Simulation summary

| formula | space group | case | theory | remark | ΔH$_f$ [eV/atom] | measured |
|---|---|---|---|---|---|---|
| cubic LaH$_2$ | - | - | HSE06 | - | -0.7 | formation enthalpy -210 kJ/mol |
| Mg6VH16 | Fm-3m | - | r2SCAN | - | -0.2 | - |
| Bi$_6$MoO$_{12}$ | No. 148 | - | r2SCAN | - | -1.5 | - |
| LaPt$_3$B | No. 99 | - | PBEsol | - | -0.9 | - |
| LiPr2OsO6 | P21/c | - | r2SCAN | - | -2.6 | - |
| FePdF$_6$ | No. 148 | - | r²SCAN+U | - | -2.0 | - |
| Ca$_2$Pd$_6$BSb | No. 166 | - | r2SCAN | - | -0.6 | - |
| FeGaB | No. 63 | - | r2SCAN | - | 0.0 | - |
| AgGaSnO$_2$ | No. 1 | - | r²SCAN+rVV10 | - | -1.3 | - |
| orthorhombic EuF$_3$ | - | - | r2SCAN | - | -4.0 | formation enthalpy -1571 kJ/mol (298 K) |
| scheelite-type HoVO$_4$ | - | - | r2SCAN | - | -3.3 | - |
| Ga$_4$Al$_2$P$_5$Sb | No. 156 | - | PBEsol | - | -0.3 | - |
| Mo2SSe3 | C2/m | - | LDA | doubtful: it includes the strain energy of another functional's geometry | -0.8 | - |
| Hf$_3$V$_2$S$_{10}$ | No. 12 | - | MACE-MPA-0 (machine-learned potential) | doubtful: it includes the strain energy of another functional's geometry | -1.2 | - |
| CdZnSn$_2$As$_4$ | No. 82 | - | HSE06 | - | -0.2 | - |
| Mg3ZnGe2O8 | R-3m | - | WC | - | -2.3 | - |
| Ti$_4$S$_2$Se$_5$Te | No. 156 | - | rev-vdW-DF2 | - | -1.2 | - |
| In2Te5 | I4/m | - | r2SCAN | - | -0.3 | In2Te5 (phase not stated): formation enthalpy -191.7 kJ/mol, or -0.2838 eV/atom |
| Ni5Ag3 | Cmmm | - | r2SCAN | - | 0.3 | - |
| Sr$_3$ZnSn$_2$ | No. 62 | - | r2SCAN | - | -0.7 | - |
| TiTaSi3C5 | P3m1 | - | SevenNet-0 (machine-learned potential) | - | -0.2 | - |
| MoPt3 | P4/mmm | - | r2SCAN | - | -0.3 | - |
| U2Rh2Sn | P4/mbm | - | r2SCAN | - | -0.6 | - |
| NbS | No. 187 | - | optB86b-vdW | doubtful: it includes the strain energy of another functional's geometry | -1.1 | - |
| Ba$_6$SnSiO$_2$ | No. 123 | - | SevenNet-l3i5 (machine-learned potential) | - | -1.3 | - |
| Ba$_2$Ru$_2$ZnSb$_4$ | No. 129 | - | r2SCAN | - | -0.5 | - |
| Ba5Si2Te | I4/mcm | - | r2SCAN | - | -0.8 | - |
| NbNiPt$_2$ | No. 59 | - | r²SCAN+rVV10 | doubtful: it includes the strain energy of another functional's geometry | -0.6 | - |
| HIrS$_2$ | No. 31 | - | MACE-MPA-0 (machine-learned potential) | doubtful: it includes the strain energy of another functional's geometry | -0.3 | - |
| La3ScNi8 | R3m | - | r2SCAN | - | -0.3 | - |
| BeCdSn$_2$As$_4$ | No. 82 | - | r²SCAN+rVV10 | - | -0.2 | - |
| B$_4$SbAsP$_2$ | No. 6 | superlattice with 1/1 periodicity | PBEsol | - | -0.1 | - |